First-principles data

1. magnesiocoulsonite (MgV₂O₄), uniaxial [001] strain of -0.8%: PBEsol (remark: not the ground state) lowest Γ-point phonon frequency excluding acoustic modes (imaginary reported as negative) -50.20 cm-1
2. monoclinic Ba₃P₃N₇ (P2/c): r²SCAN mean phonon frequency ⟨ω⟩ for Ba atoms 104 cm-1, mean phonon frequency ⟨ω⟩ for P atoms 564 cm-1, mean phonon frequency ⟨ω⟩ for N atoms 578 cm-1